Computed values

r²SCAN + SOC run on BaSb (space group P6̄2m) (remark: The undoped crystal's own electrons and holes change the coefficient by 10 μV/K or more up to 10¹⁹ per cm³ at 600 K and up to 10²⁰ at 900 K, and the second set's often at heavier doping and lower temperature too. Those values, of which some even have their sign reversed, hang on the gap, and on giving electrons and holes the same relaxation time. r2SCAN usually makes a gap too narrow. HSE06 gives these bands a gap of 0.50 eV) finished: σaa/τ at zero doping and T = 300 K = 0.0022 ×10¹⁸ per Ω m s, σaa/τ at zero doping and T = 600 K = 0.088 ×10¹⁸ per Ω m s, σaa/τ at zero doping and T = 900 K = 0.34 ×10¹⁸ per Ω m s, ratio of c-axis electrical conductivity to relaxation time at 300 K without doping = 0.019 ×10¹⁸ per Ω m s, ratio of c-axis electrical conductivity to relaxation time at 600 K without doping = 0.90 ×10¹⁸ per Ω m s, ratio of c-axis electrical conductivity to relaxation time at 900 K without doping = 4.6 ×10¹⁸ per Ω m s